DFT results

monoclinic Co2GaAs (P21, no. 4); r2SCAN; volume per atom: 13 A^3/atom
Ni2AlSi3 (C2221); r2SCAN; volume per atom: 13 A^3/atom